Calculated properties

RbMgCl3 (space group P63/mmc), (10-10) surface, ending in half a plane of Rb2Cl2 over 2 Cl | r²SCAN+rVV10 | unoccupied surface-state position below the conduction band edge: 0.18 eV | tensile surface stress τ averaged over in-plane directions: 0.1 N/m
Ba2YNbO6 (space group Fm-3m), (111) surface, ending in half a plane of Y over BaO3 | DFT-r2SCAN | unoccupied surface-state position below the conduction band edge: 1.46 eV | tensile surface stress τ averaged over in-plane directions: 0.3 N/m
Zn$_2$InTaN$_4$ (space group Pmn2$_1$), (120)-oriented surface, top layer ZnN, then In, N and ZnN | DFT-r2SCAN | unoccupied surface-state position below the conduction band edge: 0.11 eV | tensile surface stress τ averaged over in-plane directions: -0.9 N/m